DFT results

| Crystal | Space group | Method | Remark | Result |
|---|---|---|---|---|
| Sn2Sb2O4ICl | Amm2 | DFT-HSE06 | - | conventional cell volume 412.4 Å³; number of atoms in the cell 20 |
| thallium(III) sulfide | P3m1 | DFT-r2SCAN | - | volume of the conventional unit cell (5 atoms) 131.8 Å³; volume per atom 26.37 Å³ |
| Ag3TaSe4 | P-43m | DFT-HSE06 | - | cell volume V 250.1 Å³; number of atoms in the cell 8 |
| Sc8Ru2Sn | Imm2 | DFT-r2SCAN | - | cell volume 470.1 Å³; number of atoms in the cell 22 |
| PdPtGa | Pnma | DFT-r2SCAN | - | unit cell volume 177.5 Å³; number of formula units Z 4 |
| pyrite cobalt disulfide | - | DFT-PBEsol | - | unit cell volume 157.2 Å³; number of formula units Z 4 |
| WMn2InB4 | Pmmm | DFT (LDA) | doubtful | unit cell volume (Z = 1) 76.02 Å³ |
| La3Ir2Zn4 | C2/m | DFT-r2SCAN | - | unit cell volume 398.7 Å³; number of formula units Z 2 |
| Sc6V7W2N5 | P4/nmm | DFT-r2SCAN | - | cell volume 526.0 Å³; number of formula units Z 2 |
| Tb2Pt2Sn | P4/mbm | DFT-PBE | - | cell volume (10 atoms) 224.6 Å³; volume per atom 22.46 Å³ |
| cesium dihydrogen phosphate | P2_1/m | MACE-MPA-0 (machine-learned potential) | - | volume of the conventional unit cell (Z = 2) 246.0 Å³; volume per atom 15.38 Å³ |
| L12 Ni3Pt | Pm-3m | DFT-r2SCAN | - | volume of the conventional unit cell 47.52 Å³; number of atoms in the cell 4; volume per atom 11.88 Å³ |
| TaPtGa | F-43m | DFT-r2SCAN | - | cell volume (Z = 4) 217.9 Å³ |
| Mg38GeO40 | Cmmm | DFT-HSE06 | - | unit-cell volume (Z = 2) 1482 Å³ |
| RbNaCdSe2 | P3m1 | r2SCAN+rVV10 | - | unit-cell volume 146.7 Å³; number of atoms in the cell 5 |
| alpha-AuTi3 | Pm-3m | HISS | - | conventional cell volume (4 atoms) 66.33 Å³; volume per atom 16.58 Å³ |
| MnSe2 | P-3m1 | rev-vdW-DF2 | - | unit cell volume 59.72 Å³; number of formula units Z 1 |
| Mn8Ni9Al18Sb | C2/m | DFT-r2SCAN | - | unit cell volume (72 atoms) 949.0 Å³; volume per atom 13.18 Å³ |
| TaGa3 | I4/mmm | DFT-PBEsol | - | unit cell volume 123.1 Å³; number of atoms in the cell 8 |
| YPb2NbO6 | P4/mmm | DFT-PBEsol | - | unit cell volume 145.0 Å³; number of formula units Z 1 |
| HfTiBS | R3m | DFT-HSE06 | - | unit cell volume (hexagonal axes) 173.7 Å³; number of atoms in the cell 12 |
| Zr5Sc3Si | Fmm2 | DFT-r2SCAN | - | conventional cell volume 790.1 Å³; number of atoms in the cell 36 |
| ScAlBN3 | P3m1 | DFT-PBE | - | unit cell volume (6 atoms) 62.26 Å³ |
| LuYIn6 | P4/mmm | DFT-PBEsol | - | cell volume 187.8 Å³; number of formula units Z 1 |